DFT results

Q: What does DFT (r2SCAN) give for the ZnAl₂O₄ spinel(311) surface (Fd-3m, #227) (remark: may be polar)?
A: The surface energy per unit area is 1.96 J/m^2.

Q: What does PET-OMat-S (machine-learned potential) give for Sc5Ga3N8 (P2/m)?
A: The Voigt–Reuss–Hill shear modulus is 101.5 GPa, the Young's modulus (Voigt–Reuss–Hill average) is 259.9 GPa, the VRH Poisson's ratio is 0.280, the longitudinal wave speed cL in a polycrystal is 8.000 km/s, the transverse acoustic velocity vT in polycrystalline form is 4.426 km/s and the ΘD (elastic) is 661.5 K.

Task: estimate the DFT (r2SCAN) result for LaMnN₃ (C2/m, #12).
Answer: antiferromagnetic-to-paramagnetic transition temperature 980 K, mean-field ordering temperature 2670 K, θCW 506 K, bandwidth of spin-wave excitations 854 meV, maximum magnon velocity v_max 170 km/s and slowest spin-wave velocity vsw 27 km/s

Task: estimate the r2SCAN with HSE06 band edges result for a vacant sulfur site (VS) in chalcopyrite CuBS₂ (defect formation energy minimized over growth conditions) (remark: further charges may be stable).
Answer: formation energy ΔEf with the Fermi level at the center of the bandgap 2.65 eV